Simulation summary

r2SCAN+rVV10 predicts that Sn$_2$CaO$_3$ (Pnma) has a centroid of the Ca-projected phonon DOS of 229 cm-1, a centroid of the Sn-projected phonon DOS of 139 cm-1 and a centroid of the O-projected phonon DOS of 381 cm-1.
r²SCAN gives AuLa (Cmcm) a centroid of the La-projected phonon DOS of 90 cm-1 and a centroid of the Au-projected phonon DOS of 67 cm-1.
r²SCAN gives Fe$_6$NbGe$_6$ (P6/mmm) a centroid of the Nb-projected phonon DOS of 151 cm-1, a centroid of the Fe-projected phonon DOS of 223 cm-1 and a centroid of the Ge-projected phonon DOS of 171 cm-1.
r²SCAN predicts that La2YAgS5 (Cmc21) has a centroid of the Ag-projected phonon DOS of 77 cm-1, a centroid of the La-projected phonon DOS of 102 cm-1, a centroid of the Y-projected phonon DOS of 147 cm-1 and a centroid of the S-projected phonon DOS of 222 cm-1.
r²SCAN predicts that AlMg$_2$AgS$_4$ (I$\bar{4}$2m) has a centroid of the Ag-projected phonon DOS of 68 cm-1, a centroid of the Mg-projected phonon DOS of 256 cm-1, a centroid of the Al-projected phonon DOS of 334 cm-1 and a centroid of the S-projected phonon DOS of 251 cm-1.
r2SCAN+rVV10 predicts that CsI (Fm$\bar{3}$m) has a centroid of the Cs-projected phonon DOS of 52 cm-1 and a centroid of the I-projected phonon DOS of 51 cm-1.
r²SCAN predicts that BaBiO$_4$B (C2/m) has a centroid of the Ba-projected phonon DOS of 94 cm-1, a centroid of the Bi-projected phonon DOS of 108 cm-1, a centroid of the B-projected phonon DOS of 898 cm-1 and a centroid of the O-projected phonon DOS of 424 cm-1.
r2SCAN+U gives Mn2ErO5 (Pbam) a centroid of the Er-projected phonon DOS of 134 cm-1, a centroid of the Mn-projected phonon DOS of 326 cm-1 and a centroid of the O-projected phonon DOS of 467 cm-1.
r2SCAN+U predicts that TaTiO$_4$ (I4$_1$md) has a centroid of the Ti-projected phonon DOS of 275 cm-1, a centroid of the Ta-projected phonon DOS of 164 cm-1 and a centroid of the O-projected phonon DOS of 446 cm-1.
r²SCAN predicts that ordered CaSn$_{0.75}$Ge$_{0.25}$N$_2$ (R$\bar{3}$m) has a centroid of the Ca-projected phonon DOS of 238 cm-1, a centroid of the Sn-projected phonon DOS of 181 cm-1, a centroid of the Ge-projected phonon DOS of 168 cm-1 and a centroid of the N-projected phonon DOS of 457 cm-1.
r2SCAN+rVV10 gives Ba4Gd2Cd3S10 (Cmc21) a centroid of the Ba-projected phonon DOS of 89 cm-1, a centroid of the Gd-projected phonon DOS of 104 cm-1, a centroid of the Cd-projected phonon DOS of 98 cm-1 and a centroid of the S-projected phonon DOS of 214 cm-1.
r²SCAN predicts that Hf$_3$Sc$_2$N$_4$ (P$\bar{3}$m1) has a centroid of the Sc-projected phonon DOS of 283 cm-1, a centroid of the Hf-projected phonon DOS of 143 cm-1 and a centroid of the N-projected phonon DOS of 491 cm-1.
r²SCAN predicts that Sc2(TeO3)3 (P63/m) has a centroid of the Sc-projected phonon DOS of 285 cm-1, a centroid of the Te-projected phonon DOS of 187 cm-1 and a centroid of the O-projected phonon DOS of 417 cm-1.
r2SCAN+rVV10 predicts that CuI (P-3m1) has a centroid of the Cu-projected phonon DOS of 97 cm-1 and a centroid of the I-projected phonon DOS of 94 cm-1.
r²SCAN predicts that CrAg$_6$SiO$_8$ (I4$_1$/amd) has a mean vibrational frequency of 314 cm-1, a first-moment Debye temperature of 603 K, a largest gap in the phonon spectrum of 288 cm-1, an energy of zero-point lattice vibrations of 58.4 meV per atom and a constant-volume specific heat capacity at 298 K of 0.370 kJ/(kg K).
r2SCAN+rVV10 predicts that hexagonal Ge$_2$Sb$_2$Te$_5$ (P$\bar{3}$m1) has a mean vibrational frequency of 97 cm-1, a first-moment Debye temperature of 187 K, a largest gap in the phonon spectrum of 0 cm-1, an energy of zero-point lattice vibrations of 18.1 meV per atom and a constant-volume specific heat capacity at 298 K of 0.214 kJ/(kg K).